Task: estimate the r²SCAN+rVV10 result for Ba₈Sb₄OF₂ [I4/mmm, No. 139] (remark: has imaginary modes).
Answer: maximum imaginary frequency in the phonon spectrum (given as negative) -90 1/cm, maximum phonon wavenumber 378 1/cm and frequency of the uppermost LO branch as q → 0 291 1/cm

Task: estimate the r²SCAN with HSE06 band edges result for Lu vacancy in zircon-type LuVO4 [I41/amd] (remark: further charges may be stable).
Answer: no. of unpaired e⁻ (charge +3) 0.00, no. of unpaired e⁻ (charge +2) 1, no. of unpaired e⁻ (charge +1) 0.00, no. of unpaired e⁻ (charge -1) 0.00, no. of unpaired e⁻ (charge -2) 1 and no. of unpaired e⁻ (charge -3) 0.00